Computed values

Within r2SCAN+rVV10, Ag1 Sn1 Te3 Y1 in P2<sub>1</sub>/m is found to have a volume per atom of 30.0 Å^3/atom.

Within r2SCAN, Ga1 Pt7 in Fm-3m is found to have a volume per atom of 15.1 Å^3/atom.

Ca2 Cu1 Si3 Zn4 in P-4m2 was studied in r2SCAN, where its volume per atom equals 17.4 Å^3/atom.

S1 Se1 Sr6 Te4 in C2/m was studied in PBEsol, where its volume per atom equals 33.2 Å^3/atom.

K4 O5 Te1 in I4 was studied in HSE06, where its volume per atom equals 18.5 Å^3/atom.

Sn7Ge3Pb2 in P3m1 was studied in r2SCAN, where its volume per atom equals 33.1 Å^3/atom.

Within r2SCAN+U, Mn2VSbO6 in P21/c is found to have a volume per atom of 10.8 Å^3/atom.

Within r2SCAN+rVV10, (NH<sub>4</sub>)<sub>2</sub>HPO<sub>3</sub>·H<sub>2</sub>O in P2<sub>1</sub>/c is found to have a volume per atom of 8.7 Å^3/atom.

Li5 P1 S1 in P4/mmm (+1.6% [001] uniaxial strain) was studied in r2SCAN, where its volume per atom equals 14.3 Å^3/atom.

Within r2SCAN, Ir4 Ni1 in I4/m is found to have a volume per atom of 13.6 Å^3/atom.

Within r2SCAN, Ag1 Au6 Ga1 Sr2 in C2/m is found to have a volume per atom of 23.6 Å^3/atom.

PbSn2Se2S in Fmm2 was studied in r2SCAN+rVV10, where its volume per atom equals 26.7 Å^3/atom.